Sc3Ni6In2 in Im-3m / r²SCAN / V_zz at the Sc nucleus 0.21 ×10²¹ V/m² / η_Q(Sc) 0.00 / Sc NQCC (absolute value) 1.10 MHz / highest pure quadrupole resonance frequency of scandium 0.236 MHz / V_zz at the Ni nucleus -2.29 ×10²¹ V/m² / η_Q(Ni) 0.64